Simulation summary

## Ba2 O4 V1 (P21/c, monoclinic)
r²SCANh results
band gap by r2SCANh: 1.82 eV
excess of the least direct gap over the band gap by r2SCANh: 0.04 eV